Computed values

Task: estimate the r²SCAN result for AgAs2O6 in C2/m.
Answer: distance to the convex hull 7 meV/atom, cohesive energy of the solid 3.89 eV atom⁻¹ and density 5.94 g/cc

Task: estimate the r²SCAN+U+rVV10 result for C7H14MnO12 in No. 2.
Answer: magnetic moment per atom 0.00 μB/atom